Calculated properties

GeH2Cl2 (C2/m)
functional: HSE06
m_e*: 0.52 m0

Pb5SrS6 (C2/m)
functional: r²SCAN+rVV10
average QTAIM atomic volume of Sr: 18.6 Å3
average QTAIM atomic volume of Pb: 24.5 Å3
average QTAIM atomic volume of S: 29.3 Å3

PuIn2RbI6 (R3)
functional: r²SCAN+rVV10
abs(m_spin) on Pu (SOC): 4.77 μ_B

SnMgP2O7 (P-1)
functional: r²SCAN
electron DOS effective mass: 2.2 m0
CB effective density of states at room temperature: 8.3e+19 cm^-3
spacing of the two lowest CBs: 0.28 eV
hole effective mass m_h*: 2.3 m0
m_h* (DOS): 2.3 m0
valence band effective density of states N_v at room temperature: 8.8e+19 cm^-3

CuLi2Sb (F-43m)
functional: AMSET without the carriers' screening of phonons (r²SCAN's bands fitted to HSE06's, with spin-orbit coupling)
polar optical phonon (POP) fraction of intrinsic electron scattering at 600 K: 87 %
AMSET n-type PF_best/PF_worst at 600 K and the optimal doping for the best axis: 1.0
peak n-type thermoelectric power factor S²σ at 600 K along the most favorable axis, from AMSET: 26.5 μW/(cm K²)
electrical conductivity at an electron concentration of 10¹⁹ cm⁻³ and 600 K (AMSET): 75 S/cm
AMSET-calculated mobility at 600 K for an electron concentration of 10¹⁹ cm⁻³: 47 cm² V⁻¹ s⁻¹

BiHgSrNa (F-43m)
functional: HSE06
directionally averaged hole effective mass (harmonic mean): 0.246 m0

In4AgPt (P4/mmm)
functional: r²SCAN
bandgap calculated with spin–orbit coupling (SOC): 0.00 eV

AlBaNaH6 (F-43m)
functional: r²SCAN
bulk modulus B: 32 GPa

TlScS2 (P63/mmc)
functional: r²SCAN + SOC
remark: The undoped crystal's own electrons and holes change the coefficient by 10 μV/K or more up to 10¹⁸ per cm³ at 900 K, and the second set's often at heavier doping and lower temperature too. Those values hang on the gap, and on giving electrons and holes the same relaxation time. r2SCAN usually makes a gap too narrow. HSE06 gives these bands a gap of 1.27 eV
undoped conductivity σ along lattice vector a divided by scattering time τ at 600 K: 0.00039 ×10¹⁸ per Ω m s
undoped conductivity σ along lattice vector a divided by scattering time τ at 900 K: 0.018 ×10¹⁸ per Ω m s
undoped conductivity σ along lattice vector c divided by scattering time τ at 600 K: 0.0010 ×10¹⁸ per Ω m s
undoped conductivity σ along lattice vector c divided by scattering time τ at 900 K: 0.042 ×10¹⁸ per Ω m s

B2 AuEr
functional: r²SCAN
real relative permittivity (n² − k²) at 633 nm: -5.6
imaginary relative permittivity (2nk) at 633 nm: 5.3

BiBO3 (Pna21)
functional: r²SCAN
convex hull distance ΔE_hull: 45 meV/atom
E_coh per atom: 5.34 eV/atom
D_calc: 7.00 g/cm^3
formation energy with SOC: -1.839 eV/atom

Hf2Pd9Zn (P4/mmm)
functional: r²SCAN
unscreened plasma frequency: 3.74 eV
rms electron group velocity at E_F: 4.08 ×10⁵ m/s
resistivity–mean free path product (ρλ): 17.5 ×10⁻¹⁶ Ω m²
minimum unscreened plasma frequency: 2.49 eV
ħω_p (max): 4.23 eV
resistivity–mean free path product along the best axis: 14.8 ×10⁻¹⁶ Ω m²

SnCSi (Imm2), under biaxial strain of +2.4% in the (001) plane
functional: CHGNet 0.3.0 (machine-learned potential)
lowest q = 0 optical phonon frequency ν_opt (minus sign if imaginary): 82.35 cm-1

Ga2CoSe4 (P-3m1)
functional: r²SCAN+rVV10
J_s: 0.075 T
spin polarisation P(E_F): 100 %

La2CoMnO6 (R-3), (11-20) surface, 10.9 Å film
functional: r²SCAN+rVV10
surface ionization potential: 5.00 eV

TcAlGe (I4mm)
functional: r²SCAN
electron DOS effective mass: 1.2 m0
CB effective density of states at room temperature: 3.5e+19 cm^-3
spacing of the two lowest CBs: 1.83 eV
hole effective mass m_h*: 0.56 m0
m_h* (DOS): 1.7 m0
valence band effective density of states N_v at room temperature: 5.4e+19 cm^-3